Calculated properties

Cu4Ca2SiAs3 in P-4m2, tetragonal | PBEsol | cell volume V: 167.1 Å³ | number of atoms in the cell: 10 | volume per atom: 16.71 Å³